Calculated properties

* Mn7Cr2Hf3 [R-3m]: DFT (r2SCAN) Cr-site μ_spin magnitude (incl. SOC) 2.57 μB
* ZrAlBa2S5 [Cmc21]: r2SCAN+rVV10 orbital-resolved DOS at EF for Ba 5d (eV⁻¹ per Ba atom) 0.12, orbital-resolved DOS at EF for Al 3p (eV⁻¹ per Al atom) 0.012, orbital-resolved DOS at EF for Zr 4d (eV⁻¹ per Zr atom) 1.58, orbital-resolved DOS at EF for S 3p (eV⁻¹ per S atom) 0.052
* Ni4ScY [F-43m]: DFT (r2SCAN) distance between nearest nickel atoms 2.46 angstrom, nearest-neighbour bond length d(Sc–Ni) 2.90 angstrom, nearest-neighbour bond length d(Y–Ni) 2.90 angstrom
* HfTiS4 [P2/m]: r2SCAN+rVV10 mean Bader atomic volume of hafnium 11.8 Å^3, mean Bader atomic volume of titanium 8.8 Å^3, mean Bader atomic volume of sulfur 26.1 Å^3
* IrNi4La2Ge3 [P-4m2]: DFT (r2SCAN) shear modulus of elasticity 38.4 GPa, Young's modulus (Y) 104 GPa, Poisson's coefficient ν 0.36, crystallographic density Dx 8.99 g cm⁻³, K 122 GPa
* TiZrCuO5 [P212121]: r2SCAN+U unsigned quadrupole coupling constant (QCC) of Zr 24.4 MHz, frequency of the uppermost Zr NQR line 7.17 MHz, electric field gradient Vzz at Ti 3.61 ×10²¹ V/m², electric field gradient asymmetry η at the titanium nucleus 0.96, unsigned quadrupole coupling constant (QCC) of Ti 21.5 MHz, frequency of the uppermost Ti NQR line 4.16 MHz
* Sc2Co5GaB2 [P4/mbm]: DFT (r2SCAN) volume dependence of the magnetic moment, ∂ln m/∂ln V 4.55, K 185 GPa
* Sr on InP(001): DFT (r2SCAN) specific interface energy γi -2.34 J m-2
* Pt3LaSb [I4mm]: DFT (r2SCAN) ε2 at 0.5 eV excluding the intraband (Drude) term 28, ε2 at 0.75 eV excluding the intraband (Drude) term 45, ε2 at 1 eV excluding the intraband (Drude) term 31, ε2 at 1.25 eV excluding the intraband (Drude) term 35, ε2 at 1.5 eV excluding the intraband (Drude) term 26, ε2 at 2 eV excluding the intraband (Drude) term 16
* Li3UO4 [Cmmm]: DFT-PBEsol largest atomic spin magnetic moment 0.772 μB, total-energy difference E − E(ordered I4/mmm) 60.20 meV per atom
* elpasolite Rb2NaYF6 [Fm-3m], electrons: HSE06 + SOC maximum S²σ/τ at 300 K 3.0 ×10¹⁰ W/(m K² s), maximum S²σ/τ at 600 K 8.4 ×10¹⁰ W/(m K² s), maximum S²σ/τ at 900 K 15 ×10¹⁰ W/(m K² s)
* double half-Heusler InNi2Ti2Sb, at 300 K: DFT (r2SCAN) third-order anharmonic force in classically sampled thermal configurations as a percent of the harmonic force 14, Γ_4ph as a percentage of Γ_total for heat-carrying phonons 3, percentage of κ_lat carried by phonon coherences 2
* Cu2YBa2TlO7 [P4/mmm]: DFT (r2SCAN) B0 111 GPa
* TiZrBa2O6 [Fm-3m], F_O: hybrid DFT (HSE06) (remark: further charges may be stable) (+1/0) thermodynamic transition level above the valence band edge 3.71 eV, (+1/0) thermodynamic transition level below the conduction band edge 0.16 eV
* Cs2SrCdCl6 [Fm-3m]: DFT-PBEsol lowest optical phonon frequency at Γ (imaginary shown as negative) -34.76 1/cm, ⟨ε∞⟩ 2.975, n_avg (long-wavelength limit, mean over directions) 1.725, optical anisotropy Δn (ne − no) 0.000
* Bi2SnPd8 [Immm]: DFT (r2SCAN) ε2 at 3 eV excluding the intraband (Drude) term 9.9, ε2 at 5 eV excluding the intraband (Drude) term 7.2
* In3SiF7 [Cm]: r2SCAN+rVV10 formation energy relative to the convex hull 32 meV per atom, cohesion energy 4.31 eV atom⁻¹, crystallographic density Dx 4.58 g cm⁻³
* NiCo2Mn3P6O24 [P1]: r2SCAN+U ΔHf -2.10 eV atom⁻¹
* CdPtEu [Pnma]: DFT (r2SCAN) shear modulus of elasticity 28.1 GPa, Young's modulus (Y) 75.0 GPa, Poisson's coefficient ν 0.34, crystallographic density Dx 11 g cm⁻³, K 76.2 GPa, A^U 0.45
* La7Bi2SbN2 [I4/mmm]: r2SCAN+rVV10 density of states at the Fermi level with spin-orbit coupling 0.80 per eV per atom
* amorphous Si2N2O, interstitial Mg, mean over sites: hybrid DFT (HSE06) (remark: this method failed its lab check in oxides; a learned potential made the glass; only 2 of 6 sites gave a value) effective electron–electron correlation energy U (charge state +1) 0.55 eV
* ZnAgZrMg [F-43m]: DFT (r2SCAN) ε2 at 0.5 eV excluding the intraband (Drude) term 5.4, ε2 at 0.75 eV excluding the intraband (Drude) term 14, ε2 at 1 eV excluding the intraband (Drude) term 25, ε2 at 1.25 eV excluding the intraband (Drude) term 33, ε2 at 1.5 eV excluding the intraband (Drude) term 24, ε2 at 2 eV excluding the intraband (Drude) term 15
* CaAl4O7(110) on triclinic HfZrO4(110) [baddeleyite (110)]: r2SCAN+rVV10 interfacial work of separation 2.54 J m-2, shortest film–substrate distance 1.72 angstrom, interface dipole -0.330 eV
* Cu3Ga2Sb3 [P1]: r2SCAN+rVV10 crystallographic density Dx 6.51 g cm⁻³, E_compound − E_competing phases 201 meV per atom, cohesion energy 3.26 eV atom⁻¹, N(EF) 0.16 per eV per atom